Calculated properties

* tetragonal ScMg₂Bi (P4/mmm, No. 123): DFT (r2SCAN) lightness (L*) 78, a* coordinate in CIELAB color space -3, CIELAB b* 3, chroma in the CIE L*a*b* colour space 5
* tetragonal SrLa₂AlN (P4/mmm, No. 123): r²SCAN+rVV10 lightness (L*) 76, a* coordinate in CIELAB color space 2, CIELAB b* 4, chroma in the CIE L*a*b* colour space 4
* tetragonal LaRh₂Ga₂ (P4/nmm, No. 129): DFT (r2SCAN) lightness (L*) 79, a* coordinate in CIELAB color space -3, CIELAB b* 1, chroma in the CIE L*a*b* colour space 3
* monoclinic Pd₃BiSb (C2/m, No. 12): DFT (r2SCAN) lightness (L*) 81, a* coordinate in CIELAB color space 1, CIELAB b* 5, chroma in the CIE L*a*b* colour space 5
* tetragonal Mg₂AuIn₂ (I4/mmm, No. 139): DFT (r2SCAN) lightness (L*) 95, a* coordinate in CIELAB color space 1, CIELAB b* 1, chroma in the CIE L*a*b* colour space 1
* tetragonal LiZr₃In₄ (P4/mmm, No. 123): DFT (r2SCAN) lightness (L*) 75, a* coordinate in CIELAB color space 2, CIELAB b* -1, chroma in the CIE L*a*b* colour space 2
* tetragonal Ca₃Mg₂ (P4/mbm, No. 127): DFT (r2SCAN) lightness (L*) 92, a* coordinate in CIELAB color space -3, CIELAB b* 10, chroma in the CIE L*a*b* colour space 11
* hexagonal Cr₂ZnC (P6₃/mmc, No. 194): DFT (r2SCAN) lightness (L*) 78, a* coordinate in CIELAB color space -2, CIELAB b* 3, chroma in the CIE L*a*b* colour space 3
* CrMnRhGa (F-43m): DFT (r2SCAN) lightness (L*) 74, a* coordinate in CIELAB color space 2, CIELAB b* 8, chroma in the CIE L*a*b* colour space 8
* monoclinic In₅Ga₂Sn₄ (C2/m, No. 12): DFT (r2SCAN) lightness (L*) 94, a* coordinate in CIELAB color space 0.00, CIELAB b* 0.00, chroma in the CIE L*a*b* colour space 0.00
* CaNiGeSi2 (I4mm): DFT (r2SCAN) lightness (L*) 78, a* coordinate in CIELAB color space -1, CIELAB b* -4, chroma in the CIE L*a*b* colour space 4
* orthorhombic CaAg₁₀In₂ (Fmmm, No. 69): DFT (r2SCAN) lightness (L*) 92, a* coordinate in CIELAB color space -1, CIELAB b* 4, chroma in the CIE L*a*b* colour space 4